Calculated properties

Ca2Ni3IrSb4 (P-4m2) by r2SCAN → absorption cross section per unit volume of a small sphere in water from 400 to 700 nm 22 μm²/μm³, absorption cross section per unit volume of a small sphere in water from 700 to 1350 nm 7.2 μm²/μm³